{"compound": "Sr3SiO", "space_group": "Pnma", "method": "hybrid DFT (HSE06)", "volume of the conventional unit cell [Å³]": 512.4, "number of atoms in the cell": 20, "volume per atom [Å³]": 25.62}
{"compound": "CsRb2AsF6", "space_group": "R3, no. 146", "method": "DFT (PBEsol)", "volume of the conventional unit cell (hexagonal axes) [Å³]": 616.4, "number of atoms in the cell": 30}
{"compound": "Magnéli phase Ti4O7", "method": "DFT (LDA)", "volume of the conventional unit cell (22 atoms) [Å³]": 221.8, "volume per atom [Å³]": 10.08}
{"compound": "CsMgTlTe2", "space_group": "C2/m", "method": "DFT (PBEsol)", "volume of the conventional unit cell [Å³]": 780.4, "number of atoms in the cell": 20, "volume per atom [Å³]": 39.02}
{"compound": "ordered Ge0.1Si0.9", "space_group": "R3m, no. 160", "method": "PET-OMAD-S (machine-learned potential)", "volume of the conventional unit cell (hexagonal axes) [Å³]": 608.0, "number of atoms in the cell": 30}
{"compound": "CsNaLiTaS4", "space_group": "I-4, no. 82", "method": "DFT (r2SCAN)", "volume of the conventional unit cell [Å³]": 446.0, "number of atoms in the cell": 16}
{"compound": "SrAgBi", "space_group": "P6_3/mmc, no. 194", "method": "DFT (PBE)", "volume of the conventional unit cell [Å³]": 185.9, "number of atoms in the cell": 6, "volume per atom [Å³]": 30.98}
{"compound": "YScInN3", "space_group": "I4mm, no. 107", "method": "DFT (r2SCAN)", "volume of the conventional unit cell [Å³]": 155.7, "number of atoms in the cell": 12, "volume per atom [Å³]": 12.98}
{"compound": "Zn3S2Se", "space_group": "Imm2, no. 44", "method": "DFT (PBEsol)", "volume of the conventional unit cell [Å³]": 242.0, "number of atoms in the cell": 12, "volume per atom [Å³]": 20.17}
{"compound": "matlockite-type PbBrF", "method": "r2SCAN+rVV10", "volume of the conventional unit cell [Å³]": 131.4, "number of atoms in the cell": 6, "volume per atom [Å³]": 21.90}
{"compound": "Cs2Pt3Se4", "space_group": "Fmmm, no. 69", "method": "DFT (r2SCAN)", "volume of the conventional unit cell (Z = 4) [Å³]": 1077, "volume per atom [Å³]": 29.92}
{"compound": "InGaN2", "space_group": "P-4m2", "method": "revPBE", "volume of the conventional unit cell [Å³]": 56.78, "number of formula units Z": 1}
{"compound": "La2YO3", "space_group": "P-3m1", "method": "GAM", "volume of the conventional unit cell (Z = 1) [Å³]": 100.4}
{"compound": "CsKB6H6", "space_group": "F-43m, no. 216", "method": "PET-OMat-S (machine-learned potential)", "volume of the conventional unit cell [Å³]": 830.1, "number of formula units Z": 4}
{"compound": "Pb5C4Ge", "space_group": "R3m, no. 160", "method": "DFT (PBE)", "volume of the conventional unit cell (hexagonal axes) [Å³]": 669.5, "number of atoms in the cell": 30}
{"compound": "Mg4AuCu", "space_group": "I422, no. 97", "method": "r2SCAN+SOC", "volume of the conventional unit cell [Å³]": 225.2, "number of atoms in the cell": 12, "volume per atom [Å³]": 18.77}
{"compound": "sylvanite (AgAuTe4)", "method": "DFT (r2SCAN)", "volume of the conventional unit cell [Å³]": 353.2, "number of formula units Z": 2}
{"compound": "Sn5S6", "space_group": "C2/m, no. 12", "method": "DFT (PBEsol)", "volume of the conventional unit cell [Å³]": 526.9, "number of atoms in the cell": 22}
{"compound": "Sc3GaN4", "space_group": "Pm", "method": "rev-vdW-DF2", "volume of the conventional unit cell [Å³]": 103.4, "number of formula units Z": 1}
{"compound": "Cs2RbBi", "space_group": "P63/mmc", "method": "r2SCAN+rVV10", "volume of the conventional unit cell (8 atoms) [Å³]": 431.4}
{"compound": "rocksalt SrTe", "method": "DFT (r2SCAN)", "volume of the conventional unit cell (Z = 4) [Å³]": 302.3}
{"compound": "RhAs", "space_group": "P6_3/mmc, no. 194", "method": "PET-OMat-S (machine-learned potential)", "volume of the conventional unit cell (Z = 2) [Å³]": 66.26}
{"compound": "Th3Os4Si4", "space_group": "Immm, no. 71", "method": "DFT (r2SCAN)", "volume of the conventional unit cell (Z = 2) [Å³]": 422.0}
{"compound": "ordered BeZn1.5Cd0.5SeTe2", "space_group": "C2, no. 5", "method": "vdW-DF2", "volume of the conventional unit cell [Å³]": 677.0, "number of atoms in the cell": 24}
{"compound": "ordered ZnS0.5Se0.5", "space_group": "P3m1, no. 156", "method": "DFT (LDA)", "volume of the conventional unit cell [Å³]": 254.3, "number of atoms in the cell": 12}
{"compound": "In2Ga2SeTe3", "space_group": "Fmm2, no. 42", "method": "MACE-MPA-0 (machine-learned potential)", "volume of the conventional unit cell [Å³]": 976.5, "number of formula units Z": 4}
{"compound": "Nb2BAs", "space_group": "P6_3/mmc, no. 194", "method": "DFT (PBEsol)", "volume of the conventional unit cell [Å³]": 116.4, "number of atoms in the cell": 8}
{"compound": "Ca2MgH4Bi2O10", "space_group": "P-1, no. 2", "method": "DFT (PBEsol)", "volume of the conventional unit cell (19 atoms) [Å³]": 232.2}
{"compound": "Rh2IrSb", "space_group": "I4/mmm", "method": "hybrid DFT (HSE06)", "volume of the conventional unit cell [Å³]": 120.3, "number of atoms in the cell": 8, "volume per atom [Å³]": 15.04}
{"compound": "Sr2YScPt4Zn2", "space_group": "C222", "method": "hybrid DFT (HSE06)", "volume of the conventional unit cell (20 atoms) [Å³]": 446.0}
{"compound": "Sn2GeSTe2", "space_group": "P3m1, no. 156", "method": "MACE-MPA-0 (machine-learned potential)", "volume of the conventional unit cell (6 atoms) [Å³]": 175.5}
{"compound": "Mg2Lu3In", "space_group": "P-3m1", "method": "r2SCAN+D3(BJ)-ATM", "volume of the conventional unit cell [Å³]": 148.1, "number of atoms in the cell": 6, "volume per atom [Å³]": 24.68}